formula  symmetry  functional  result
BBe2F2KO3  R32, no. 155  DFT-PBEsol  unit cell volume (hexagonal axes, 27 atoms) 319.9 Å³
alpha-lead(II) oxide  -  r2SCAN+rVV10  unit cell volume (Z = 2) 79.68 Å³; volume per atom 19.92 Å³
O3ScY  R3c, no. 161  DFT-r2SCAN  unit cell volume (hexagonal axes, 30 atoms) 387.4 Å³; volume per atom 12.91 Å³
W3SnS7Se  P3m1  r2SCAN+D3(BJ)  unit cell volume 231.8 Å³; number of formula units Z 1
Au3In  I4/mmm, no. 139  DFT-r2SCAN  unit cell volume 147.0 Å³; number of formula units Z 2
chalcopyrite GaP0.5As0.5  -  PET-OMAD-S (machine-learned potential)  unit cell volume 341.6 Å³; number of atoms in the cell 16
Cl3InMg  P63/mmc, no. 194  HSEsol  unit cell volume 248.2 Å³; number of atoms in the cell 10; volume per atom 24.82 Å³
AlFeTc2  P4/mmm, no. 123  DFT-r2SCAN  unit cell volume (Z = 1) 53.76 Å³; volume per atom 13.44 Å³
InGaNAs  P3m1  DFT-PBE  unit cell volume 158.0 Å³; number of formula units Z 2
Pb4SnSeTe4  R3m  GFN1-xTB (tight binding)  unit cell volume (hexagonal axes, Z = 3) 848.9 Å³
PbTe3Tl4  I4/mcm, no. 140  r2SCAN+D3  unit cell volume 1039 Å³; number of formula units Z 4
CsNaCdSe2  I-4m2  DFT (LDA)  unit cell volume 280.0 Å³; number of atoms in the cell 10
CsS2Sb  P21/c, no. 14  r2SCAN+rVV10  unit cell volume (16 atoms) 514.1 Å³
CoTi  P4/nmm, no. 129  DFT-PBEsol  unit cell volume (Z = 2) 52.28 Å³; volume per atom 13.07 Å³
NaS (sodium disulfide)  C2/m, no. 12  DFT-PBEsol  unit cell volume (8 atoms) 167.5 Å³; volume per atom 20.94 Å³
DyLi3Sb2  P-3m1, no. 164  DFT-r2SCAN  unit cell volume 127.3 Å³; number of formula units Z 1
Mn2Nb3Si  Fd-3m, no. 227  DFT-PBE  unit cell volume (Z = 16) 1426 Å³
AlIn2LaZn  I-4m2, no. 119  DFT-r2SCAN  unit cell volume 237.3 Å³; number of formula units Z 2
AlMgNi2  P4/mmm, no. 123  HSE12s  unit cell volume (Z = 1) 50.69 Å³
BIn4P2Sb3  C2, no. 5  DFT-PBEsol  unit cell volume 442.4 Å³; number of atoms in the cell 20
AuCuIn2  P-6m2, no. 187  DFT-PBEsol  unit cell volume 75.74 Å³; number of atoms in the cell 4
BiSbBr6  R3  optB86b-vdW  unit cell volume (hexagonal axes, 24 atoms) 824.2 Å³; volume per atom 34.34 Å³
Al2CoCu  Fm-3m, no. 225  WC  unit cell volume 192.4 Å³; number of formula units Z 4
B20 AlPt  P213, no. 198  r2SCAN+SOC  unit cell volume 115.8 Å³; number of formula units Z 4; volume per atom 14.47 Å³
BaPd2Au4  I4/mmm  DFT-PBEsol  unit cell volume (Z = 2) 269.0 Å³
CoNiB2  Amm2  DFT-PBEsol  unit cell volume (Z = 2) 61.65 Å³
Bi2La2O4SSe  Pm, no. 6  DFT-PBEsol  unit cell volume (Z = 1) 201.8 Å³; volume per atom 20.18 Å³
BaCu2Ga5  Immm, no. 71  DFT-PBEsol  unit cell volume (Z = 2) 292.2 Å³; volume per atom 18.26 Å³
Li2SnF6  P312  DFT-r2SCAN  unit cell volume (9 atoms) 100.1 Å³
Co3Sc2V  R-3m, no. 166  DFT-r2SCAN  unit cell volume (hexagonal axes) 247.3 Å³; number of atoms in the cell 18; volume per atom 13.74 Å³
AlGaN3Y  Imm2, no. 44  DFT-PBEsol  unit cell volume (Z = 2) 130.4 Å³
KLa5S8  I-4, no. 82  DFT-r2SCAN  unit cell volume (Z = 2) 684.6 Å³